First-principles data

According to DFT-r2SCAN, Na5Al(PO4)2F2 (space group P-3) has a phonon entropy S_ph(50 K) of 18 J/(mol K), a phonon entropy S_ph(100 K) of 83 J/(mol K), a phonon entropy S_ph(200 K) of 227 J/(mol K), a phonon entropy S_ph(298 K) of 346 J/(mol K), a phonon entropy S_ph(600 K) of 603 J/(mol K) and a phonon entropy S_ph(1000 K) of 817 J/(mol K).

At the DFT-r2SCAN level, BaB2S6 (space group Cmce) shows a phonon entropy S_ph(50 K) of 28.8 J/(mol K), a phonon entropy S_ph(100 K) of 75.6 J/(mol K), a phonon entropy S_ph(200 K) of 158.4 J/(mol K), a phonon entropy S_ph(298 K) of 223.2 J/(mol K), a phonon entropy S_ph(600 K) of 360.0 J/(mol K) and a phonon entropy S_ph(1000 K) of 469.8 J/(mol K).

At the DFT-r2SCAN level, monoclinic cesium dihydrogen phosphite (CsH2PO3) (space group P2_1/c) shows a phonon entropy S_ph(50 K) of 31.5 J/(mol K), a phonon entropy S_ph(100 K) of 69.3 J/(mol K), a phonon entropy S_ph(200 K) of 120.4 J/(mol K), a phonon entropy S_ph(298 K) of 156.8 J/(mol K), a phonon entropy S_ph(600 K) of 238.7 J/(mol K) and a phonon entropy S_ph(1000 K) of 311.5 J/(mol K).

At the r2SCAN+U level, rhombohedral FeO12P3TiZn (space group R3c) shows a phonon entropy S_ph(50 K) of 20 J/(mol K), a phonon entropy S_ph(100 K) of 74 J/(mol K), a phonon entropy S_ph(200 K) of 191 J/(mol K), a phonon entropy S_ph(298 K) of 295 J/(mol K), a phonon entropy S_ph(600 K) of 536 J/(mol K) and a phonon entropy S_ph(1000 K) of 745 J/(mol K).